Computed values

Compound	Symmetry	Case	Method	Remark	Result
orthorhombic Mg3CdO4	Pmm2, #25	-	MACE-MPA-0 (machine-learned potential)	-	volume 13.3 Å³/atom
orthorhombic Ir2Mo	Cmcm, #63	-	r²SCAN	-	Im ε_inter at ħω = 0.5 eV 50; Im ε_inter at ħω = 0.75 eV 29; Im ε_inter at ħω = 1 eV 31; Im ε_inter at ħω = 1.25 eV 36; Im ε_inter at ħω = 1.5 eV 37; Im ε_inter at ħω = 2 eV 39
monoclinic Al2Ni4Zr3	C2/m, #12	-	r²SCAN	-	calculated energy gap 0.00 eV
monoclinic Np2CaSrO8	C2/m, #12	237Np nuclear gamma resonance (NGR) spectrum	r²SCAN	-	δ(Np) relative to NpAl2 -51 mm/s
monoclinic OsYLi4O6	C2, #5	-	r²SCAN	-	TN 12 K; mean-field critical temperature 19 K; Weiss constant θ -29 K; bandwidth of spin-wave excitations 3.8 meV; largest spin-wave velocity 2.4 km/s; slowest magnon speed 0.90 km/s
PtSSe/WS2 bilayer	-	-	r²SCAN+rVV10 with HSE06 band edges	-	conduction-band edge of PtSSe above that of WS2 -0.0959 eV
tetragonal CoRhYP2	I-4m2, #119	same cell size and shape as CaRhCoP2	PBEsol	-	lowest zone-center optical phonon frequency (negative if imaginary) 128.1 cm⁻¹
A15 AlNb3	Pm-3n, #223	-	r²SCAN	has imaginary modes	min. phonon freq. (imag. as negative) -89 cm⁻¹; phonon cut-off frequency ν_max 297 cm⁻¹
monoclinic CuIrBa	C2/m, #12	(100)-oriented surface, 5.3 Å thick	rVV10	-	work function Φ 2.66 eV
hexagonal CuPdSr	P-6m2, #187	-	r²SCAN	-	volume 22.6 Å³/atom
rhombohedral ZrSc2YN4	R3m, #160	-	r²SCAN	-	shortest Sc–N bond length 2.25 angstrom; shortest Zr–N bond length 2.27 angstrom; shortest Y–N bond length 2.36 angstrom
amorphous Si79Al21 oxynitride with 60% N	-	-	r²SCAN+rVV10	a learned potential made the glass; this method failed its lab check; its conductivities tend to be low	Allen–Feldman κ at 100 K 0.480 W m-1 K-1; Allen–Feldman κ at 150 K 0.765 W m-1 K-1; Allen–Feldman κ at 200 K 0.983 W m-1 K-1; Allen–Feldman κ at 250 K 1.15 W m-1 K-1; Allen–Feldman κ at 400 K 1.44 W m-1 K-1; Allen–Feldman κ at 500 K 1.54 W m-1 K-1